Computed values

[HSE06, on the structure from r2SCANh, of the electrons alone, at long wavelengths] rhombohedral TiCdO3: n (HSE06) = 2.175, optical birefringence from the HSE06 hybrid functional = 0.145